First-principles data

At the r2SCAN meta-GGA level, orthorhombic NbNi2Pd3 (Cmmm, #65) shows an interband ε2 at 0.5 eV of 60, an interband ε2 at 0.75 eV of 38, an interband ε2 at 1 eV of 53, an interband ε2 at 1.25 eV of 47, an interband ε2 at 1.5 eV of 42 and an interband ε2 at 2 eV of 32.
According to r2SCAN+rVV10, Cs2BaIn2Br6 (C2/m) has an occupation n_5p per Cs atom of 6.0, a mean energy of the filled cesium 5p states measured from the valence band edge of -7.83 eV, an occupation n_5p per Ba atom of 6.0, a mean energy of the filled barium 5p states measured from the valence band edge of -12.41 eV, an occupation n_5s per In atom of 1.7 and a mean energy of the filled indium 5s states measured from the valence band edge of -2.80 eV.
According to r2SCAN shifted to the HSE06 gap, tetragonal CsRb2HgH5 (I4/mcm, #140) has a direct absorption edge (α = 1 μm⁻¹) of 3.95 eV, a calculated absorption onset relative to the band gap of 0.11 eV, a direct absorption edge (α = 10 μm⁻¹) of 4.81 eV, an α_direct at λ = 589 nm of 0.00 per μm and an ideal solar conversion efficiency of a 0.5 micron thick PV cell without phonon-assisted absorption of 0.0 %.
According to r2SCAN meta-GGA, Li4P2O7 (P21/c) has a Pugh's ratio B/G of 1.82, a longitudinal sound velocity of 6.64 km s⁻¹, a vt of 3.74 km s⁻¹, a mean acoustic wave velocity of 4.16 km s⁻¹, a characteristic Debye temperature Θ of 560 K and a minimum lattice thermal conductivity of 1.6 W m⁻¹ K⁻¹.
According to B1WC, orthorhombic gallium monochloride (Cmcm, #63) (uniaxial strain ∥ [001]: +1.6%) has a calculated VBM–CBM gap of 0.87 eV.
According to r2SCAN meta-GGA, a (001) slab of orthorhombic ScRhGa2 (Cmcm, #63) (outermost layer Ga, subsurface ScRh) has a surface relaxation Δz of the outer Ga atoms (relative to the slab center, outward positive) of 0.01 angstrom.
At the r2SCAN + spin-orbit coupling level, TlInSnCl6 (P312) shows a r2SCAN-calculated gap including spin-orbit effects of 2.70 eV.
At the r2SCAN meta-GGA level, crystalline OsTa/amorphous Al2O3 (remark: a learned potential made the glass) shows a work function of the separated electrode of 4.549 eV and an unrelaxed work of separation of 3.190 J/m2.